Computed values

Calculations on AlPbCsTe3 [Cmcm] with r2SCAN+rVV10 yield a volume of 38 Å³ per atom.
Calculations on Pb2CaP2 [P6_3/mmc] with r2SCAN+rVV10 yield a volume of 30 Å³ per atom.
Calculations on MoW3N4 [P-6m2] with PET-OMAD-S (machine-learned potential) yield a volume of 10 Å³ per atom.
With r2SCAN-L, we obtain for Al4InPAs4 [Imm2] a volume of 23 Å³ per atom.
Calculations on La2Ag2O5 [C2/m] with PET-OMAD-S (machine-learned potential) yield a volume of 15 Å³ per atom.
With r²SCAN, we obtain for Ca2Rh3Sn5 [Cmc21] a volume of 21 Å³ per atom.
Calculations on Zn6Ti5Zr [Immm] with r²SCAN yield a volume of 16 Å³ per atom.
Calculations on RhYP [P-62m] with GGA-PBEsol yield a volume of 17 Å³ per atom.